Calculated properties

- cubic PrCu3Ru4O12 [Im-3]: r2SCAN Cu site magnetic moment without 4f moments -0.42 μB, Ru site magnetic moment without 4f moments 0.83 μB, O site magnetic moment without 4f moments 0.07 μB